## Bi₂MnTe₄ in R3̄m
PBE+D3(BJ) results
remark: not the ground state
volume of the conventional unit cell (hexagonal axes): 641.2 Å³
number of formula units Z: 3

## ordered Na₀.₅Li₀.₅NbO₃ in R3
MACE-MPA-0 (machine-learned potential) results
volume of the conventional unit cell (hexagonal axes): 359.7 Å³
number of atoms in the cell: 30
volume per atom: 11.99 Å³

## PbTi₅ in Cmmm
MACE-MPA-0 (machine-learned potential) results
unit cell volume: 220.0 Å³
number of atoms in the cell: 12

## Hf2Cd in I4/mmm
rev-vdW-DF2 results
conventional cell volume: 130.7 Å³
number of formula units Z: 2
volume per atom: 21.78 Å³

## Ag₂RbCsSSe in Pm
HSE06 results
unit-cell volume: 229.7 Å³
number of formula units Z: 1
volume per atom: 38.29 Å³

## In₃Zn in P4/mmm
r2SCAN results
volume of the unit cell: 93.12 Å³
number of atoms in the cell: 4

## VInI₃ in R3c
r2SCAN+U+rVV10 results
unit cell volume (hexagonal axes): 1054 Å³
number of formula units Z: 6

## corundum (aluminum(III) oxide)
r2SCAN+D3 results
unit-cell volume (hexagonal axes, 30 atoms): 252.9 Å³

## Ta₆TeSe₂ in C2/m
r2SCAN+rVV10 results
unit cell volume: 722.5 Å³
number of formula units Z: 4
volume per atom: 20.07 Å³

## Cr₂HoSi₂ in I4/mmm
r2SCAN results
unit cell volume: 167.2 Å³
number of formula units Z: 2

## copper indium oxide in P6̄m2
PBEsol results
unit cell volume: 52.75 Å³
number of atoms in the cell: 4

## MgBe2Sc2Ti2O10 in P21/c
r2SCAN results
unit-cell volume: 342.7 Å³
number of atoms in the cell: 34